DFT results

| Compound | Space group | Case | Method | Remark | Result |
|---|---|---|---|---|---|
| In3Se4 | C2/m, monoclinic | - | r2SCAN+rVV10 | - | elastic constant C44 18.4 GPa; elastic constant C55 21.3 GPa; elastic constant C66 15.8 GPa; elastic constant C15 1.9 GPa; elastic constant C25 -7.8 GPa; elastic constant C35 -6.0 GPa |
| SiGe(110)/HfN interface | - | - | r2SCAN with HSE06 band edges | this method failed its lab check | n-type SBH 0.83 eV; p-type SBH 0.21 eV |
| Ni7Pt2Co2 | C2/m, monoclinic | - | DFT-PBEsol | - | bulk modulus 240 GPa |
| B19 WIr | Pmma | - | PBEsol + SOC | - | superconducting gap parameter Δ 0.062 meV; London penetration depth λL 39 nm; coherence length ξ 1400 nm; γ (with electron-phonon mass enhancement) 4.0 mJ/(K² mol of formula units); spin-summed density of states at the Fermi energy 0.60 per eV per atom; plasma frequency ωp 6.0 eV |
| AgZrSi | P-6m2, hexagonal | - | PET-OMAD-S (machine-learned potential) | - | GH 61.72 GPa; VRH-averaged elastic modulus E 160.5 GPa; elastic stiffness constant C11 233.0 GPa; elastic stiffness constant C12 112.8 GPa; elastic stiffness constant C13 103.1 GPa; elastic stiffness constant C33 144.4 GPa |
| Cu2ZnGeTe4 | I-4 | Ca substituting for Cu (site 2 of 2), 1 in 8 | PET-MAD-S 1.6 (machine-learned potential) | - | energy of substitution -1.99 eV |
| PdRhP | P4/nmm, tetragonal | - | DFT-r2SCAN | - | real relative permittivity (n² − k²) at 633 nm 4.9; imaginary relative permittivity (2nk) at 633 nm 21 |
| 1T-titanium(IV) selenide | P-3m1, trigonal | n-type conduction | HSE06 + SOC | - | Seebeck coefficient at 900 K and a carrier concentration of 1e+18 cm⁻³ -16 uV/K; Seebeck coefficient at 900 K and a carrier concentration of 1e+19 cm⁻³ -18 uV/K; Seebeck coefficient at 900 K and a carrier concentration of 1e+20 cm⁻³ -34 uV/K; Seebeck coefficient at 900 K and a carrier concentration of 1e+21 cm⁻³ -96 uV/K |